Computed values

[HSE06 hybrid DFT] (110)-oriented Sc8C2O surface (No. 12), slab thickness = 5.6 Å: work function = 3.00 eV
[r2SCAN meta-GGA] (100)-oriented ordered NiGe0.75Si0.25 surface (No. 6), terminated by half a layer of Ge over Ni: work function = 4.77 eV
[r2SCAN meta-GGA] PdAuF4 (C2/c), (11-1) surface, ending in half a plane of F over Au: work function = 7.05 eV
[DFT (PBEsol)] (10-10)-oriented SrAu2In surface (No. 194), slab thickness = 8.3 Å: work function = 3.46 eV
[r2SCAN meta-GGA] (001)-oriented Ta11Ru surface (No. 71), slab thickness = 6.9 Å: work function = 4.83 eV
[r2SCAN meta-GGA] (10-12)-oriented Ti10Ge3As3 surface (No. 189): work function = 4.12 eV
[DFT (PBEsol)] (11-20)-oriented Mn2IrN surface (No. 187), slab thickness = 6.6 Å (remark: doubtful): work function = 4.40 eV
[rev-vdW-DF2] TaNbMoP3 (Amm2), (010) surface, 9.8 Å film (remark: doubtful: the cells may differ in a second way, such as a distortion that only some of them made, so their differences needn't come from the stated change): work function = 4.47 eV